Computed values

Zr$_5$Ge$_3$ (zirconium germanide) (P6$_3$/mcm, No. 193) by PBE+D3 → formation energy -0.9 eV/atom